| formula | space group | functional | result | expt. |
|---|---|---|---|---|
| YHf | P-6m2 | r²SCAN | wavelength of the reflectance dip 480 nm; minimum reflectance of the dip 54 % | - |
| F6Ni3O6Sb4 | I-43m, no. 217 | r2SCAN+U | density 5.45 g/cm³; E_hull (compound itself excluded from the hull) -19 meV/atom | density 5.501 g/cm³ (cubic, X-ray density) |